Li<sub>4</sub>CrF<sub>6</sub> in P2<sub>1</sub>/c, monoclinic | HSE | theoretical band gap: 4.55 eV
Sr<sub>2</sub>MgAsP in Cmc2<sub>1</sub>, orthorhombic, n-type carriers | HSE06 with spin–orbit coupling | maximum PF/τ at 300 K with a Seebeck coefficient of at least 100 μV/K in magnitude: 3.9 ×10¹⁰ W/(m K² s) | maximum PF/τ at 600 K with a Seebeck coefficient of at least 100 μV/K in magnitude: 14 ×10¹⁰ W/(m K² s) | maximum PF/τ at 900 K with a Seebeck coefficient of at least 100 μV/K in magnitude: 31 ×10¹⁰ W/(m K² s)